At the HSE06 level, a silicon-on-hafnium substitution next to an yttrium-on-hafnium substitution (Si$_{Hf}$–Y$_{Hf}$) in monoclinic hafnium(IV) oxide (space group P2$_1$/c) (remark: the host may rearrange around Si_Hf–Y_Hf(+1)) shows a charge-state transition level (2+/+) referenced to the VBM of 0.20 eV, a charge-state transition level (2+/+) under the CBM of 5.48 eV, a charge-state transition level (+/0) referenced to the VBM of 0.34 eV and a donor ionization energy (+/0) of 5.34 eV.